First-principles data

At the SevenNet-l3i5 (machine-learned potential) level, the (010) surface of K2PdF3Br (Amm2) (14.8 Å film) shows a surface energy of 0.3 J/m². At the HSE06 level, interstitial H in CaAs (P-62m) shows a transition level above valence band (0/-1) of 0.05 eV and a transition level below conduction band (0/-1) of 0.34 eV.